DFT (r2SCAN) run on PtAgZn6 (space group P-6m2) finished: wavelength of the dip in reflectivity = 560 nm, reflectance at the dip = 45 %
DFT (r2SCAN) run on ZrTi2Ta (space group P4/mmm) finished: wavelength of the dip in reflectivity = 510 nm, reflectance at the dip = 45 %